DFT (r2SCAN) gives V₃Al (Fm3̄m, no. 225) a distance to the next valence band of its spin of 0.41 eV.

DFT (r2SCAN) predicts that Tl₂CaGeCl₆ (R3̄, no. 148) has a r2SCAN gap without the coupling of 3.80 eV.

r2SCAN+rVV10 gives Nd₂Br₅ (P2₁/m, no. 11) a formation energy of -2.11 eV per atom.

DFT (PBEsol) gives Ca₄Mg₄SiGe₃ (I4mm, no. 107) a formation energy of -0.54 eV per atom.

r2SCAN+rVV10 with HSE06 band edges predicts that the W₀.₅Mo₀.₅Se₂/WSSe vdW heterojunction (remark: this method failed a lab check: barrier for holes) has a hole barrier from the lower sheet into the upper of 0.194 eV.

r2SCAN+rVV10 predicts that C₁₃H₂₁NO₂ (P1̄, no. 2) has an elastic constant (C45) of 5.0 GPa, an elastic constant (C46) of 1.0 GPa and an elastic constant (C56) of 2.7 GPa.

r2SCAN with HSE06 band edges gives a fluorine atom occupying an oxygen lattice site (F_O) in clinoenstatite-type MgGeO₃ (site 8f at 0.12 0.26 0.12) a unpaired electrons (charge +1) of 0.00, a unpaired electrons (charge 0) of 1 and a unpaired electrons (charge -1) of 0.00.

r2SCAN+rVV10 predicts that Hg₂SiTe₄ (I4̄, no. 82) has a hole mass (in the ab plane) of 0.47 m_e and a hole mass (along c) of 0.50 m_e.